- GeHfNi (F-43m), at 600 kelvin: r2SCAN κ_L 9.4 W/m·K, lattice thermal conductivity κ_pure of isotopically pure material 9.7 W/m·K, κ_lat (grain size 100 nm) 5.4 W/m·K, phonon thermal diffusivity 3.8 mm²/s, C_V/V 2.48 MJ/(m³ K), heat-capacity-weighted anharmonic linewidth (% of frequency) 1.3